| Crystal | Symmetry | Method | Result |
|---|---|---|---|
| Hf₂TiSiO₈ | #119 | GGA-PBEsol | unit-cell volume (Z = 2) 273.9 Å³; volume per atom 11.41 Å³ |
| alpha-VO(SO₄) | - | r2SCAN+rVV10 | unit-cell volume (Z = 2) 153.7 Å³ |